Calculated properties

Crystal & Functional & Valence offset (film less substrate) [eV] & Conduction offset (film less substrate) [eV] \\
\hline
P42/mnm MgF2(100) on Fm-3m KF(100) & r2SCAN+rVV10 with HSE06 band edges & -0.981 & 0.251 \\